Formula & Symmetry & Method & Result \\
\hline
Ba$_{3}$Nb$_{2}$O$_{7}$ & I4/mmm, tetragonal & r2SCAN+rVV10 & unit cell volume 359.5 Å³; number of formula units Z 2 \\
Bi2I4O13 & P212121 & revTPSS & unit cell volume 1208 Å³; number of formula units Z 4; volume per atom 15.90 Å³ \\
Y2ZnAl3 & P3m1 & r2SCAN+SOC & unit cell volume 124.8 Å³; number of atoms in the cell 6 \\
CuV$_{6}$O$_{15}$ & P$\bar{1}$, triclinic & r2SCAN+U & unit cell volume (Z = 2) 523.6 Å³ \\
InAlNSb & Pmm2 & PET-MAD-S 1.6 (machine-learned potential) & unit cell volume (Z = 1) 82.76 Å³ \\
Fe$_{4}$Co & P$\bar{3}$m1, trigonal & DFT-PBEsol & unit cell volume 98.28 Å³; number of formula units Z 2 \\
β-cristobalite-type GeO2 & I-42d & PET-OMat-S (machine-learned potential) & unit cell volume (12 atoms) 200.7 Å³ \\
NiFeAlO4 & Imma & r2SCAN+U & unit cell volume (28 atoms) 278.0 Å³ \\